Simulation summary

HSEsol gives lacunar spinel GaNb₄S₈ a spin magnetic moment of Nb of 0.00 Bohr magnetons.